Computed values

We ran DFT (r2SCAN) on AlBP2 in P3m1 and found that its volume of the unit cell is 63.83 Å³ and its number of atoms in the cell is 4.
When wurtzite HgSe is calculated with Stillinger-Weber (force field), the volume of the unit cell is 112.6 Å³ and the number of formula units Z is 2.
We ran DFT (PBE) on Li2BiAsF12 in P-1, no. 2 and found that its volume of the unit cell (16 atoms) is 221.9 Å³.
When WMoO5 in Amm2, no. 38 is calculated with DFT (PBEsol), the volume of the unit cell (14 atoms) is 183.5 Å³.
We ran MACE-MPA-0 (machine-learned potential) on TiMoC in R3m, no. 160 and found that its volume of the unit cell (hexagonal axes, 9 atoms) is 112.4 Å³.
We ran r²SCAN+D4 on PtSeS in P3m1 and found that its volume of the unit cell (3 atoms) is 60.30 Å³.
We ran MACE-MPA-0 (machine-learned potential) on SrMgTi2O6 in I-42m and found that its volume of the unit cell (Z = 2) is 227.4 Å³.
When Cu(OH)F in P212121, no. 19 is calculated with r²SCAN+rVV10, the volume of the unit cell (Z = 4) is 136.0 Å³.
When PdSi in P4/nmm, no. 129 is calculated with DFT (r2SCAN), the volume of the unit cell (Z = 2) is 56.80 Å³.
We ran rVV10 on GeBi2Te4 in R-3m and found that its volume of the unit cell (hexagonal axes, 21 atoms) is 712.4 Å³.
We ran DFT (PBEsol) on ZnInF5 in C2/c, no. 15 and found that its volume of the unit cell (Z = 4) is 379.7 Å³ and its volume per atom is 13.56 Å³.
We ran DFT (PBEsol) on TaSbSe5 in I4mm and found that its volume of the unit cell is 625.5 Å³, its number of formula units Z is 2 and its volume per atom is 44.68 Å³.
We ran r²SCAN+U on Sr2GdMoO6 in P21/c, no. 14 and found that its volume of the unit cell is 283.6 Å³ and its number of atoms in the cell is 20.
We ran DFT (r2SCAN) on TiNbVSn in F-43m, no. 216 and found that its volume of the unit cell is 277.3 Å³, its number of atoms in the cell is 16 and its volume per atom is 17.33 Å³.
When NbWS4 in Cm, no. 8 is calculated with PBE+D3(BJ), the volume of the unit cell is 213.2 Å³, the number of atoms in the cell is 12 and the volume per atom is 17.77 Å³.
When TiN is calculated with GFN1-xTB (tight binding), the volume of the unit cell (Z = 4) is 73.40 Å³.
When NaLi7Mg4Cd4Bi8 in Cm, no. 8 is calculated with r²SCAN+rVV10, the volume of the unit cell is 1267 Å³ and the number of formula units Z is 2.
When Mo2C in R-3m, no. 166 is calculated with DFT (r2SCAN), the volume of the unit cell (hexagonal axes, 9 atoms) is 111.3 Å³.
When Eu2Cu6Si5 in I4/mmm, no. 139 is calculated with PBE+U, the volume of the unit cell (26 atoms) is 426.7 Å³.
When Zn3BiClI2 in Pm, no. 6 is calculated with B1WC, the volume of the unit cell (7 atoms) is 223.3 Å³.
When Ba2CoNi4Ge4 in C2/m, no. 12 is calculated with DFT (r2SCAN), the volume of the unit cell (Z = 2) is 425.7 Å³.
We ran WC on TiAgAl2 in P-6m2, no. 187 and found that its volume of the unit cell is 64.92 Å³ and its number of formula units Z is 1.
We ran DFT (r2SCAN) on Pt3Au7 in Amm2, no. 38 and found that its volume of the unit cell is 336.6 Å³, its number of atoms in the cell is 20 and its volume per atom is 16.83 Å³.
We ran DFT (r2SCAN) on CoCuAl in P21/m, no. 11 and found that its volume of the unit cell (Z = 2) is 73.38 Å³.
When tetrataenite (NiFe) is calculated with r²SCAN+rVV10, the volume of the unit cell (Z = 1) is 22.10 Å³ and the volume per atom is 11.05 Å³.
When Mn3FeSe5 in P1, no. 1 is calculated with hybrid DFT (HSE06), the volume of the unit cell is 230.8 Å³ and the number of formula units Z is 1.
When Sr2HfO4 in P42/ncm, no. 138 is calculated with DFT (r2SCAN), the volume of the unit cell is 426.2 Å³, the number of atoms in the cell is 28 and the volume per atom is 15.22 Å³.
When α-SnSe in Pnma is calculated with rev-vdW-DF2, the volume of the unit cell is 218.6 Å³ and the number of formula units Z is 4.
When In2GaSb3 in Imm2 is calculated with optB88-vdW, the volume of the unit cell (12 atoms) is 416.8 Å³.
We ran SevenNet-l3i5 (machine-learned potential) on Nb2Al in P63/mmc, no. 194 and found that its volume of the unit cell is 104.5 Å³ and its number of formula units Z is 2.
When Cd2Hg2SeTe3 in P3m1, no. 156 is calculated with DFT (PBEsol), the volume of the unit cell (8 atoms) is 262.6 Å³.
When SrCuZnGa in R3m, no. 160 is calculated with PET-OMat-S (machine-learned potential), the volume of the unit cell (hexagonal axes) is 268.4 Å³ and the number of formula units Z is 3.